compound	method	highest phonon energy ħω_max [meV]
1T-RhTe2	r²SCAN	24